Calculated properties

DFT (r2SCAN) run on glassy Hf₀.₄₉Al₀.₂₉Zr₀.₂₂O₀.₈₃₃N₀.₆₈₁ (remark: a learned potential made the glass) finished: static dielectric constant = 21.921
r2SCAN+rVV10 run on NaH₄PO₈S in P2₁ finished: gap slope with pressure = 122 meV/GPa, calculated gap slope with log volume = -3.56 eV, calculated least direct gap slope with log volume = -3.53 eV, hydrostatic bulk modulus = 29.1 GPa
DFT (r2SCAN) run on IrRuCoNb in Pmmm finished: volume = 13.9 Å³ per atom
DFT (r2SCAN) run on niobium gallium carbide MAX phase, biaxial ε∥ = +0.75%, (0001) plane finished: strain normal to the (0001) plane = -0.712 %